Computed values

Sc2TiPt3 (space group Immm) was studied in r²SCAN, where its magnetic moment equals 0.0 μB per atom.